{"formula": "WMoSiGe₃", "sg": "Cm", "xc": "HSEsol", "bulk modulus [GPa]": 214}